Computed values

Formula, Symmetry, System, Method, Result
zircon (ZrSiO4), -, geometry: r2SCAN, HSE06 with spin-orbit coupling, computed smallest valence-to-conduction band separation at the same k-point 6.73 eV
triclinic C14H19NO5, P1, -, HSE, computed smallest valence-to-conduction band separation at the same k-point 4.62 eV; bandgap calculated with spin–orbit coupling (SOC) 4.62 eV
monoclinic C8H12N6O4, P21/c, -, HSE, computed smallest valence-to-conduction band separation at the same k-point 6.47 eV; bandgap calculated with spin–orbit coupling (SOC) 6.47 eV
orthorhombic B1 F7 S1, Pnma, -, HSE, computed smallest valence-to-conduction band separation at the same k-point 7.60 eV; bandgap calculated with spin–orbit coupling (SOC) 7.58 eV
triclinic As2 Cu3 O8, P-1, -, HSE, computed smallest valence-to-conduction band separation at the same k-point 4.00 eV
triclinic C28H20N4O10, P-1, -, HSE, computed smallest valence-to-conduction band separation at the same k-point 1.60 eV; bandgap calculated with spin–orbit coupling (SOC) 1.58 eV
TlIn2IO8, Cmmm, -, HSE, computed smallest valence-to-conduction band separation at the same k-point 1.87 eV; bandgap calculated with spin–orbit coupling (SOC) 1.60 eV; computed direct band gap with SOC 1.88 eV
La2MgSnO6, R-3, -, HSE, computed smallest valence-to-conduction band separation at the same k-point 6.16 eV; density ρ 6.68 g/cm³; energy relative to competing phases 20 meV/atom